r²SCAN gives Sc2Ca3Ge3O12 garnet (at 600 K) an isotope-pure lattice thermal conductivity (LTC) of 3.1 W/(m K), a ρc_v of 3.11 MJ/(m³ K), a heat-capacity-weighted anharmonic linewidth (% of frequency) of 3.3 and a cubic-to-harmonic force ratio in percent at classical thermal displacements of 22.